| Formula | Symmetry | Method | Density of states within about 0.2 eV of the Fermi level [states/eV per atom] | Mean Fermi velocity [10⁵ m/s] |
|---|---|---|---|---|
| CuAuZr | P-6m2 | LDA | 0.585 | 5.146 |